Computed values

NaMoO2(PO4) [Fddd], compare: structure
functional: RPBE
band gap in RPBE: 2.56 eV